DFT results

compound & space group & functional & plasma energy [eV] & square root of the mean-square Fermi velocity [×10⁵ m/s] & ρ·λ [×10⁻¹⁶ Ω m²] & minimum plasma energy ħω_p [eV] & maximum plasma frequency [eV] & ρλ product along the best axis [×10⁻¹⁶ Ω m²] \\
\hline
Cu6Au5Sb & Immm, no. 71 & DFT-r2SCAN & 5.97 & 8.52 & 12.3 & 5.63 & 6.53 & 10.6 \\